ZnTi5Nb6O26 (P2/m)
functional: r2SCAN
formation energy from the elements: -3.0 eV per atom

In5Ga2Sb3As4 (R3m), -3.6% uniaxial strain along [0001]
functional: r2SCAN
average lateral strain: 0.902 %

Y2Fe17C3 (R-3m), neutral Y vacancy, Y-rich
functional: r2SCAN
energy of formation with atoms fixed at their unrelaxed positions: 5.41 eV
change in total magnetization: -1 μB

Rb3Pm(BO3)2 (P-3m1)
functional: r2SCAN
remark: 4f levels left out
energy above hull (E_hull): 0.0 meV/atom
crystallographic density D_x: 4.29 g cm⁻³

NiB(111)/Sb2S3(101) interface
functional: r²SCAN+rVV10
remark: this method failed a lab check: work of separation
work of separation (WoS): 0.97 J/m2

Ba6Mg7H26 (Immm)
functional: r2SCAN
Ba RMS displacement per axis at 298 K: 0.103 angstrom
Mg RMS displacement per axis at 298 K: 0.101 angstrom
H RMS displacement per axis at 298 K: 0.167 angstrom

CaMn3O(PO4)3 (P2_1/m)
functional: r²SCAN+U
N_v at 300 K: 1.6e+20 per cm³
energy separation to the next valence band of the same spin: 0.00 eV
separation of the valence-band edges of the two spin channels: 0.76 eV

Ca2MnGe2 (C2/m), V_Ca⁰ (5-fold site), 30-atom cell, from the pure elements
functional: PBEsol
E_f: 2.5 eV

VSn4Te10 (P-3m1)
functional: PBEsol+DMFT
largest local d moment surviving at long times in the paramagnet: 2.643 μB
largest instantaneous d-shell magnetic moment: 2.931 μB

Ti5Mo3 (P4/mmm)
functional: PBEsol
softest optical mode frequency at q = 0 (negative if unstable): -26.40 cm-1

CuAl3As2Te2 (P-4m2)
functional: HSE06
atomic volume: 25 Å³ per atom

Gd2Ni2O5 (P4/mmm)
functional: r²SCAN+U
hydrostatic pressure coefficient of the energy gap: -31.8 meV/GPa
calculated volume deformation potential of the band gap a_V: 4.47 eV
logarithmic volume derivative of the magnetic moment: 0.10
K: 140 GPa

TaRu2Ge (Fm-3m)
functional: PBEsol+DMFT
largest local d moment surviving at long times in the paramagnet: 0.227 μB
largest instantaneous d-shell magnetic moment: 1.476 μB
quasiparticle mass enhancement: 1.234

In2Al2SbAs3 (P-4m2)
functional: BEEF-vdW
bulk modulus: 50 GPa

Ir2ZrIn (I4/mmm)
functional: r2SCAN
bulk modulus: 211 GPa

Ca3Ga4Ge2 (P-62m)
functional: r2SCAN
mean atoms-in-molecules (AIM) basin volume for Ca: 14.0 Å³
mean atoms-in-molecules (AIM) basin volume for Ga: 22.4 Å³
mean atoms-in-molecules (AIM) basin volume for Ge: 29.8 Å³

FeCo4AgGa2 (P4/mmm), on the lattice of FeRh4AgGa2
functional: PBEsol
N(E) within ~0.2 eV of E_F: 1.054 states/eV per atom
near-E_F spin polarization: -52.62 %
maximum site-projected spin moment: 2.772 μB
E_MAE (easy axis > 0): 0.031 meV/atom
magnetocrystalline anisotropy energy per unit volume (positive values favor an easy axis): 0.365 MJ/m³
M_orb for the most magnetic atomic species: 0.061 μB

ordered Hf0.25Zr0.75O2 (I-42m), V_O, site 8i at 0.25 0.25 0.1, in the growth that favours it most
functional: r²SCAN with HSE06 band edges
remark: further charges may be stable
formation energy (E_F = E_g/2): -2.30 eV

BiCoRuO6 (P312), at 300 K
functional: r²SCAN+U
median mean free path of heat carriers: 14 nm
median speed of heat-carrying phonons: 2.4 km/s
median phonon scattering time for heat-carrying modes: 6.7 ps

Cs2LiNbS4 (P-1), hole-type charge carriers
functional: r²SCAN + SOC
600 K Seebeck coefficient when doped to 1e+18 carriers per cubic centimeter: 756 μV K⁻¹
600 K Seebeck coefficient when doped to 1e+19 carriers per cubic centimeter: 558 μV K⁻¹
600 K Seebeck coefficient when doped to 1e+20 carriers per cubic centimeter: 360 μV K⁻¹
600 K Seebeck coefficient when doped to 1e+21 carriers per cubic centimeter: 168 μV K⁻¹

HfTaN3 (Pcca)
functional: r2SCAN
magnetic moment: 0.0 Bohr magnetons per atom

La2IrAl3 (P6_3/mmc)
functional: r2SCAN
elastic shear modulus: 36.3 GPa
Young's modulus E: 94.6 GPa
Poisson's coefficient ν: 0.30
crystallographic density D_x: 7.19 g cm⁻³
K: 76.3 GPa
A_U: 1.5

Pu2TeF4 (R-3m)
functional: r²SCAN+U
magnitude of the Pu spin magnetic moment with spin-orbit coupling: 4.31 μB

Bi2Ge3Se6 (Cm)
functional: r²SCAN+D4
atomic volume: 26 Å³ per atom

Bi2ZnO4 (C2/m)
functional: r²SCAN+rVV10
formation energy from the elements: -1.4 eV per atom

Pd4Sn (Fdd2), (100) surface, 4.8 Å film
functional: PBEsol
remark: doubtful: the cells may differ in a second way, such as a distortion that only some of them made, so their differences needn't come from the stated change
γ_surf: 1.3 J/m2

Fe4Al2C (I4_1/amd)
functional: r2SCAN
elastic shear modulus: 85.7 GPa
Young's modulus E: 217 GPa
Poisson's coefficient ν: 0.27
crystallographic density D_x: 6.06 g cm⁻³
K: 154 GPa
A_U: 0.54

SrCaZnSi3 (Fmmm)
functional: r2SCAN
(ρλ)_max (worst transport axis): 43.5 ×10⁻¹⁶ Ω m²

platinum tetrafluoride (PtF4) (Fdd2)
functional: r2SCAN
remark: signs depend on the cell's orientation
electro-optical coefficient r51: 3.96 pm/V
electro-optical coefficient r13: 3.58 pm/V
electro-optical coefficient r42: 3.04 pm/V
electro-optical coefficient r23: 2.95 pm/V
electro-optical coefficient r33: -1.39 pm/V

SrAg2Al (R-3m)
functional: r2SCAN
first-neighbor distance r(Ag–Al): 2.69 angstrom
first-neighbor distance r(Sr–Ag): 3.22 angstrom

Hg2ZnSeTe2 (P3m1)
functional: PBEsol
elastic constant C44: 14.44 GPa
ν_H: 0.352
longitudinal sound velocity v_l (polycrystalline): 3.005 km/s
polycrystalline transverse sound velocity: 1.437 km/s
Debye temperature from elastic constants: 154.1 K

Pt4Si (001) surface (P4/nmm)
functional: r2SCAN
γ_surf: 1.8 J/m2